First-principles data

[r2SCAN+rVV10] orthorhombic Cs2NiAs2 in No. 63: calculated lowest direct bandgap = 0.74 eV
[DFT (PBEsol)] cubic Al2Sn in No. 225, on the lattice of Mg2Sn: average vF = 7.956 10⁵ m/s
[DFT (PBEsol)] hexagonal TiTa2N3 in No. 187: theoretical density = 12.16 g/cc, mean NN distance = 2.181 angstrom, lattice parameter a = 2.911 angstrom, lattice parameter c = 8.406 angstrom, ⟨d⟩ from the Ta site to its 6 NNs = 2.197 angstrom
[DFT (r2SCAN)] tetragonal BaMnCuP2 in No. 129: E_f = -0.84 eV atom⁻¹
[r2SCAN+U] NaCuNiF6 in R3: total magnetic moment per atom = 0.00 μ_B/atom
[PBE+D3] SiH3Br in Cmc21: theoretical density = 2.16 g/cc
[linear response in PBEsol] C15 HfMo2: electron-phonon coupling strength = 0.28
[PBE+SOC] InS, atomically thin sheet, +0.75% uniaxial strain in its plane, at right angles to a shortest lattice vector (remark: doubtful): hole effective mass mh* harmonically averaged over directions = 3.299 m_e
[DFT (r2SCAN)] BaPdPo in P63/mmc: E_f = -1.17 eV atom⁻¹
[hybrid DFT (HSE06)] tetragonal K2BaSnTe4 in No. 121: calculated lowest direct bandgap = 1.64 eV
[MACE-MPA-0 (machine-learned potential)] orthorhombic Si4CGe3 in No. 38, +1% uniaxial strain along [010]: E_strained − E_unstrained = 0.609 meV atom⁻¹, σ (uniaxial, tension positive) = 1.062 GPa
[DFT (r2SCAN)] hexagonal KTaS2 in No. 194: V/N = 19.9 Å^3/atom
[r2SCAN+U] Ba2CrO4 in Pnma, neutral O vacancy: vacancy-induced Δμ_tot = 0.00 μB
[hybrid DFT (HSE06)] Li8Sb2O8(O2) in P-1: calculated lowest direct bandgap = 4.21 eV
[MACE-MPA-0 (machine-learned potential)] rhombohedral HfSiC2 in No. 160 (remark: doubtful: the cell is unstable against strain in DFT): c11 = 175.8 GPa, c12 = 139.4 GPa, c13 = 104.5 GPa, c33 = 287.8 GPa, c44 = -9.86 GPa
[DFT (PBEsol)] cubic BN, +3% uniaxial strain along [110]: lowest optical phonon frequency at Γ (imaginary shown as negative) = 968.1 cm^-1, κl,avg (300 K) = 725.0 W m⁻¹ K⁻¹, lattice thermal conductivity (κxx + κyy + κzz)/3 at 300 K with one isotope per element = 1513 W m⁻¹ K⁻¹ [experiment: unstrained BN (cubic, F-43m): thermal conductivity = 749 W/(m K) (300 K)]